Within r2SCAN meta-GGA, cubic LiPbZr2 (space group F-43m) is found to have a cell volume of 362.1 Å³ and a number of atoms in the cell of 16. Within r2SCAN+rVV10, monoclinic C14H16O4Se (space group C2/c) is found to have a cell volume of 1201 Å³ and a number of atoms in the cell of 140.